Simulation summary

BaHgO2 in R-3m | r2SCAN+rVV10 | B0 55 GPa
C6H3F5O3Se in P-1, at a pressure of 1.5 GPa | HSE06+D3(BJ) | calculated Eg^dir 4.733 eV
TlPbMn2SeBr5 in Amm2 | HSEsol | calculated bandgap energy 3.50 eV
Mg3HgSe4 in Pmn21, Hg on Mg's site, site 2a at 0 0.17 0 | DD-RSH-CAM (remark: further charges may be stable) | (0/+2) level relative to the valence band maximum 0.25 eV | (0/+2) level's depth below the conduction band minimum 3.04 eV
Sc2FeInC in P4/mmm | r²SCAN | elastic stiffness constant C11 228 GPa | elastic stiffness constant C12 21.4 GPa | elastic stiffness constant C13 66.2 GPa | elastic stiffness constant C33 244 GPa | elastic stiffness constant C44 78.0 GPa | elastic stiffness constant C66 38.5 GPa
Sr5Ge2N6 in C2/c | r²SCAN | minimum Ge–N interatomic distance 1.84 angstrom | minimum Sr–N interatomic distance 2.46 angstrom
ZrRuPdGa in I-4m2 | LDA | formation enthalpy -0.66 eV atom⁻¹
LaPdAg4 in F-43m | r²SCAN | interband imaginary permittivity ε″ at 0.5 eV 79 | interband imaginary permittivity ε″ at 0.75 eV 47 | interband imaginary permittivity ε″ at 1 eV 38 | interband imaginary permittivity ε″ at 1.25 eV 20 | interband imaginary permittivity ε″ at 1.5 eV 17 | interband imaginary permittivity ε″ at 2 eV 11
ScMnAl2Si2(11-20) surface in P6_3/mmc | r²SCAN | surface energy σ 1.48 J m⁻²
Ag2MgGeO4 in I-4, Co_Mg | HSE06 (remark: further charges may be stable) | (0/+1) level relative to the valence band maximum 0.83 eV | (0/+1) level's depth below the conduction band minimum 1.15 eV
LaZrCo2Ge2 in P-3m1 | vdW-DF2 | formation enthalpy -0.55 eV atom⁻¹
HgC10N2H8Br2 in Cmmm | r2SCAN+rVV10 shifted to the HSE06 gap | refractive index along the a axis at 589 nm 2.13 | refractive index along the b axis at 589 nm 2.09 | refractive index n in the crystallographic c direction at λ = 589 nm 1.75
Cu3Au-type ZrIr3 | r²SCAN | αV/3 at 1000 K 7.4 ppm/K | αV/3 at 1300 K 7.5 ppm/K
CuGeO3 in P21/c | r²SCAN | modulus of rigidity 73.8 GPa | elastic modulus 195 GPa | Poisson's ratio σ 0.32 | density ρ 5.99 g cm⁻³ | inverse volume compressibility 178 GPa | AU 0.36 [measured: CuGeO3 (Pmma): density = 5.1 g/cm³ (300 K); CuGeO3 (orthorhombic, Pmma): bulk modulus = 39.5 GPa (hydrostatic pressure medium, high-pressure X-ray diffraction)]
Y2FeCrO6 in P2_1/c | r2SCAN+U | B0 200 GPa
Mg2TiRh4In in P4/mmm | r²SCAN | average net Bader charge per Mg atom 1.60 e | average net Bader charge per Ti atom 1.53 e | average net Bader charge per Rh atom -1.29 e | average net Bader charge per In atom 0.44 e